Calculations on tetragonal CuNd₂BaO₅ (#127) (T = 300 K) with r²SCAN yield a frequency below which heat is carried in 100 nm grains (50%) of 85 cm-1 and a frequency below which heat is carried in 100 nm grains (90%) of 310 cm-1.
With r2SCAN+U, we obtain for MnSnO4 (Cmmm) (at 300 K) a frequency below which heat is carried in 100 nm grains (50%) of 157 cm-1 and a frequency below which heat is carried in 100 nm grains (90%) of 328 cm-1.
With r²SCAN, we obtain for orthorhombic SnCrAgS₄ (#74) (T = 600 K) a frequency below which heat is carried in 100 nm grains (50%) of 48 cm-1 and a frequency below which heat is carried in 100 nm grains (90%) of 205 cm-1.
Calculations on trigonal ScNa₃Br₆ (#163) (T = 300 K) with r2SCAN+rVV10 yield a frequency below which heat is carried in 100 nm grains (50%) of 25 cm-1 and a frequency below which heat is carried in 100 nm grains (90%) of 122 cm-1.
Calculations on Ac2O2Se (P-3m1) (at 600 K) with r²SCAN yield a frequency below which heat is carried in 100 nm grains (50%) of 65 cm-1 and a frequency below which heat is carried in 100 nm grains (90%) of 123 cm-1.
With r²SCAN, we obtain for BaBiO(BO3) (Pnma) (at 300 K) a frequency below which heat is carried in 100 nm grains (50%) of 49 cm-1 and a frequency below which heat is carried in 100 nm grains (90%) of 199 cm-1.
Calculations on cubic PtCo₅S₈ (#216) (T = 600 K) with r²SCAN yield a frequency below which heat is carried in 100 nm grains (50%) of 67 cm-1 and a frequency below which heat is carried in 100 nm grains (90%) of 219 cm-1.
With r2SCAN+rVV10, we obtain for tetragonal CdSiSb₂ (#122) (T = 600 K) a frequency below which heat is carried in 100 nm grains (50%) of 44 cm-1 and a frequency below which heat is carried in 100 nm grains (90%) of 109 cm-1.
With r²SCAN, we obtain for Sr2Bi2O7 (Imma) (at 300 K) a frequency below which heat is carried in 100 nm grains (50%) of 57 cm-1 and a frequency below which heat is carried in 100 nm grains (90%) of 314 cm-1.
Calculations on orthorhombic ZrMgN₂ (#62) (T = 600 K) with r²SCAN yield a frequency below which heat is carried in 100 nm grains (50%) of 105 cm-1 and a frequency below which heat is carried in 100 nm grains (90%) of 280 cm-1.
Calculations on rhombohedral MnZnBi₂O₆ (#146) (T = 300 K) with r2SCAN+U yield a frequency below which heat is carried in 100 nm grains (50%) of 48 cm-1 and a frequency below which heat is carried in 100 nm grains (90%) of 188 cm-1.
Calculations on tetragonal VMnMg₆O₈ (#123) (T = 600 K) with r2SCAN+U yield a frequency below which heat is carried in 100 nm grains (50%) of 160 cm-1 and a frequency below which heat is carried in 100 nm grains (90%) of 365 cm-1.
With r²SCAN, we obtain for cubic GaIrRuTi (#216) (T = 600 K) a frequency below which heat is carried in 100 nm grains (50%) of 101 cm-1 and a frequency below which heat is carried in 100 nm grains (90%) of 215 cm-1.
Calculations on orthorhombic BaB₄O₇ (#31) (T = 600 K) with r²SCAN yield a frequency below which heat is carried in 100 nm grains (50%) of 172 cm-1 and a frequency below which heat is carried in 100 nm grains (90%) of 571 cm-1.
With r2SCAN+rVV10, we obtain for rhombohedral ordered Hf₀.₇₅Zr₀.₂₅S₂ (#166) (T = 300 K) a frequency below which heat is carried in 100 nm grains (50%) of 53 cm-1 and a frequency below which heat is carried in 100 nm grains (90%) of 122 cm-1.
Calculations on CaLa2Te4 (P2/m) (at 600 K) with r2SCAN+rVV10 yield a frequency below which heat is carried in 100 nm grains (50%) of 42 cm-1 and a frequency below which heat is carried in 100 nm grains (90%) of 101 cm-1.